Simulation summary

We ran r2SCAN on Sr2HgPb (Fm-3m) and found that its cell volume is 531.8 Å³ and its number of formula units Z is 4.

We ran PBE on LiNbF3 (P63/mmc) and found that its cell volume (10 atoms) is 185.8 Å³.